CaNi$_2$Al$_3$ (No. 63) was studied in DFT (r2SCAN), where its unscreened Drude plasma energy equals 3.93 eV, its minimum unscreened plasma energy over polarizations equals 3.58 eV, its lowest bulk plasmon energy equals 14.62 eV, its solar absorptance at zero transmittance equals 45 %, its luminous transmittance of a 10 nm thick film equals 33 % and its bandwidth of hyperbolic dispersion equals 0.00 eV.
Within DFT (r2SCAN), Sc3AlC3 (Pmma) is found to have an unscreened Drude plasma energy of 3.45 eV, a minimum unscreened plasma energy over polarizations of 2.52 eV, a lowest bulk plasmon energy of 11.98 eV, a solar absorptance at zero transmittance of 52 %, a luminous transmittance of a 10 nm thick film of 41 % and a bandwidth of hyperbolic dispersion of 0.00 eV.